DFT results

* IF7 in Aea2: diffusion Monte Carlo on cohesion (with LDA's fixed nodes) DMC atomization energy per atom 2.24 eV per atom
* As2Se3 in P-3m1: diffusion Monte Carlo on cohesion (with LDA's fixed nodes) DMC atomization energy per atom 2.71 eV per atom; vs lab value: As2Se3 (phase not stated): cohesive energy = 2.93 eV per atom (heats of formation)